Simulation summary

We ran r2SCAN+rVV10 on Y2Pt2Te5 in C2/m and found that its volume of the unit cell is 1961 Å³, its number of formula units Z is 8 and its volume per atom is 27.23 Å³.

When Hg2BeTe3 in P-3m1 is calculated with BEEF-vdW, the unit-cell volume (Z = 1) is 160.1 Å³.

When Pt2CuAl6 in P-3m1 is calculated with rVV10, the unit cell volume (9 atoms) is 156.6 Å³.

We ran DFT (PBEsol) on Cu2CoAl4 in P4/mmm and found that its unit cell volume (7 atoms) is 94.76 Å³ and its volume per atom is 13.54 Å³.

When CaSc2Si2 in Cmmm is calculated with r2SCAN meta-GGA, the volume of the unit cell (10 atoms) is 225.7 Å³.

When LaYO2Te in I4mm is calculated with MACE-MPA-0 (machine-learned potential), the cell volume V (10 atoms) is 207.5 Å³.

When TiO2 in Fd-3m is calculated with r2SCAN meta-GGA, the unit-cell volume (Z = 8) is 581.2 Å³ and the volume per atom is 24.22 Å³.

We ran HSE06 hybrid DFT on BeMgGeTe4 in I-4 and found that its volume of the unit cell is 424.5 Å³ and its number of formula units Z is 2.

We ran PET-OMAD-S (machine-learned potential) on norsethite BaMgC2O6 in R-3c and found that its volume of the unit cell (hexagonal axes, 60 atoms) is 730.5 Å³.

We ran r2SCAN meta-GGA on Nb6AlIn in Pm-3 and found that its cell volume V is 144.1 Å³, its number of formula units Z is 1 and its volume per atom is 18.01 Å³.

We ran r2SCAN meta-GGA on Al2SbAs in P-6m2 and found that its cell volume V is 248.7 Å³, its number of formula units Z is 3 and its volume per atom is 20.72 Å³.

We ran HSE06 hybrid DFT on ZrNi6Al in P4/mmm and found that its volume of the conventional unit cell is 94.54 Å³ and its number of atoms in the cell is 8.